Calculated properties

formula & symmetry & functional & remark & result \\
\hline
AgIr₂O₅ & No. 51 & r²SCAN & the magnetic order is undecided & net magnetic moment 0.26 μB per formula unit \\
La₂ZnSb₄ & No. 115 & r2SCAN+rVV10 & - & magnetic moment 0.00 μB per formula unit \\
Li₂MgSiO₄ & No. 31 & r²SCAN & - & total magnetic moment 0.00 μB per formula unit \\
La₄Y₂O₉ & No. 14 & r²SCAN & - & net magnetic moment 0.00 μB per formula unit \\
MgNiN & No. 123 & r²SCAN & - & magnetic moment 0.00 μB per formula unit \\
K₂CoF₆ & No. 225 & TASK & - & M_tot 5.00 μB per formula unit \\
Sc₃Zn₃N & No. 227 & r²SCAN & - & net moment 0.00 μB/formula unit \\
NpO₃ & No. 140 & r²SCAN & - & total spin moment 0.00 μB per formula unit \\
Cs3Cu3P2 & R-3m & HSE & - & total spin moment 0.00 μB per formula unit \\
Sc₂Co₄SnGe & No. 123 & GGA-PBEsol & - & magnetic moment 2.04 μB/formula unit \\
Zn₁₁Fe₂O₁₄ & No. 10 & r2SCAN+U & - & total magnetic moment per formula unit 0.00 μ_B \\
Cu₃ZnInSnO₆ & No. 182 & HSE & - & total spin moment per formula unit 0.00 μB \\
Zn₂P₂S₆ & No. 2 & HSE & - & total magnetic moment per formula unit 0.00 μ_B \\
CrFeAs₂ & No. 58 & r²SCAN & - & net magnetic moment 5.58 μB/formula unit \\
Ba3MgNb2O9 & P-3m1 & r2SCANh & - & net moment 0.00 μB/formula unit \\
Rb₂SrMnBr₆ & No. 225 & r2SCAN+U+rVV10 & - & total magnetic moment per formula unit 0.00 μ_B \\
CoVO4 & Cmcm & r²SCAN & - & net magnetic moment 0.00 μB per formula unit \\
Re₃Se₄Cl & No. 2 & r2SCAN+rVV10 & - & net moment 0.00 μB/formula unit \\
CaPbTe₂ & No. 123 & r2SCAN+rVV10 & - & net magnetic moment 0.00 μB per formula unit \\
CaMgCu₂As₂ & No. 164 & GGA-PBE & - & magnetic moment 0.00 μB per formula unit \\
ScTiO₃ & No. 62 & r²SCAN & - & magnetic moment 1.0 μB per formula unit \\
Ba₂Ti₃Ta₄O₁₈ & No. 14 & r²SCAN & - & M_tot 0.00 μB per formula unit \\
ZrRuSi & No. 62 & r²SCAN & - & magnetic moment per formula unit 0.00 μB \\
Bi₁₂RhTa₂TcO₂₈ & No. 1 & HSE & - & total spin moment 0.00 μB per formula unit \\